Simulation summary

At the r2SCAN level, Ta10W (space group C2/m) shows an energy above hull of 13 meV/atom, a cohesive energy of 7.97 eV/atom, a states at Fermi level of 1.10 per eV per atom, an unenhanced Sommerfeld coefficient of 28.5 mJ/(mol K²), a density of 16.89 g/cm³ and a formation energy with spin-orbit coupling of -0.016 eV/atom.
According to r2SCAN, AuAgPd (space group C2) has an energy above hull of 0.0 meV/atom, a cohesive energy of 3.58 eV/atom, a states at Fermi level of 0.30 per eV per atom, an unenhanced Sommerfeld coefficient of 2.10 mJ/(mol K²), a density of 13.83 g/cm³ and a formation energy with spin-orbit coupling of -0.120 eV/atom.